Calculated properties

[r2SCAN meta-GGA] B₄Ir₃La₂Rh₂ [#69]: interband ε_2 at 0.5 eV = 15, interband ε_2 at 0.75 eV = 13, interband ε_2 at 1 eV = 14, interband ε_2 at 1.25 eV = 30, interband ε_2 at 1.5 eV = 25, interband ε_2 at 2 eV = 23
[r2SCAN meta-GGA] Ag₄Ba₂Ga₃Ge [#115]: Ge quadrupolar coupling magnitude = 46.1 MHz, maximum germanium nuclear quadrupole resonance (NQR) frequency = 7.68 MHz
[r²SCAN+rVV10] BeCl₃Rb [#36]: Be quadrupolar coupling magnitude = 0.387 MHz, maximum beryllium nuclear quadrupole resonance (NQR) frequency = 0.203 MHz
[r²SCAN+rVV10] I₈K₂Nb [#12]: density of states at the Fermi energy = 0.19 per eV per atom